Crystal; Space group; Method; Result
CuInTeS; #24; r²SCAN+rVV10 shifted to the HSE06 gap; "calculated optical absorption onset relative to E_g 0.05 eV; direct-transition absorption onset at α = 10 × 10⁴ cm⁻¹ 2.07 eV; direct contribution to the absorption coefficient at 589 nm 11 per μm; photovoltaic efficiency limit of a 0.5 μm film from direct optical transitions 25.2 %"
Y4N2Te2S; C2/m; r²SCAN shifted to the HSE06 gap; "calculated optical absorption onset relative to E_g 0.23 eV; direct-transition absorption onset at α = 10 × 10⁴ cm⁻¹ 3.17 eV; direct contribution to the absorption coefficient at 589 nm 2.4 per μm; photovoltaic efficiency limit of a 0.5 μm film from direct optical transitions 21.2 %"
K2MnV4O12; #14; r²SCAN+U shifted to the HSE06 gap; "calculated optical absorption onset relative to E_g 0.16 eV; direct-transition absorption onset at α = 10 × 10⁴ cm⁻¹ 4.24 eV; direct contribution to the absorption coefficient at 589 nm 0.00 per μm; photovoltaic efficiency limit of a 0.5 μm film from direct optical transitions 8.1 %"
RbCdScSe3; #11; r²SCAN+rVV10 shifted to the HSE06 gap; "calculated optical absorption onset relative to E_g 0.24 eV; direct-transition absorption onset at α = 10 × 10⁴ cm⁻¹ 3.16 eV; direct contribution to the absorption coefficient at 589 nm 0.00 per μm; photovoltaic efficiency limit of a 0.5 μm film from direct optical transitions 5.6 %"
K2NaO(NO2); #108; r²SCAN shifted to the HSE06 gap; "calculated optical absorption onset relative to E_g 0.04 eV; direct-transition absorption onset at α = 10 × 10⁴ cm⁻¹ 1.89 eV; direct contribution to the absorption coefficient at 589 nm 13 per μm; photovoltaic efficiency limit of a 0.5 μm film from direct optical transitions 20.9 %"
La3AsO3; #12; r²SCAN shifted to the HSE06 gap; "calculated optical absorption onset relative to E_g 0.13 eV; direct-transition absorption onset at α = 10 × 10⁴ cm⁻¹ 2.19 eV; photovoltaic efficiency limit of a 0.5 μm film from direct optical transitions 24.2 %"
Na2NiSeS; #36; r²SCAN shifted to the HSE06 gap; "calculated optical absorption onset relative to E_g 0.52 eV; direct-transition absorption onset at α = 10 × 10⁴ cm⁻¹ 2.91 eV; direct contribution to the absorption coefficient at 589 nm 0.00 per μm; photovoltaic efficiency limit of a 0.5 μm film from direct optical transitions 7.1 %"
Nb3SeI4Cl3; #156; r²SCAN+rVV10 shifted to the HSE06 gap; "calculated optical absorption onset relative to E_g 0.03 eV; direct-transition absorption onset at α = 10 × 10⁴ cm⁻¹ 1.75 eV; direct contribution to the absorption coefficient at 589 nm 3.9 per μm; photovoltaic efficiency limit of a 0.5 μm film from direct optical transitions 29.6 %"